Compound  Space group  Functional  ε$_{2}$^inter(0.5 eV)  ε$_{2}$^inter(0.75 eV)  ε$_{2}$^inter(1 eV)  ε$_{2}$^inter(1.25 eV)  ε$_{2}$^inter(1.5 eV)  ε$_{2}$^inter(2 eV)
Ca$_{3}$Ag$_{4}$Zn$_{2}$  C2/m, No. 12  r²SCAN  90  40  25  19  17  11